Simulation summary

compound	space group	method	Sommerfeld coefficient [mJ/(mol K²)]
hexagonal Hf6NiGa2	P-62m, hexagonal	PBEsol+DMFT	23.166